At the DFT-r2SCAN level, trigonal B2Al4N3As3 in P3m1 shows a lowest optical phonon at the zone centre (negative if imaginary) of -28.21 cm⁻¹. At the DFT-r2SCAN level, triclinic CdPuO4(OH)2 in P1 shows a nearest neighbours (O–H) of 0.97 Å, a nearest neighbours (Pu–O) of 1.82 Å and a nearest neighbours (Cd–O) of 2.13 Å. According to DFT-r2SCAN, Y2CrO6 in I-42m has a formation energy of -3.00 eV per atom. According to DFT-r2SCAN, triclinic zinc indium oxide (Zn3In2O6) in P1 has a hole mass (at 21° from a) of 1.5 m_e, a hole mass (at 20° from [110]) of 1.6 m_e and a hole mass (normal to the ab plane) of 12 m_e. At the r²SCAN+rVV10 level, triclinic Sc4Ge4NO2F27 in P1 shows a formation energy of -3.09 eV per atom. At the DFT (LDA) level, rhombohedral Ba3Be3AsP2H3 in R3 shows a hole mass (harmonic mean over directions) of 1.265 m_e and an energy of mixing from BaBePH and BaBeAsH in the P3m1 structure of -0.061 meV/atom. According to DFT-r2SCAN, trigonal lanthanum scandium phosphide (La2ScP3) in P-3m1 has a reflectance (450 nm) of 35 %, a reflectance (550 nm) of 35 %, a reflectance (633 nm) of 36 % and a reflectance (650 nm) of 36 %. At the DFT-r2SCAN level, orthorhombic rubidium barium bismuth oxide (RbBa2BiO5) in Immm shows an electron effective mass of 0.87 electron masses.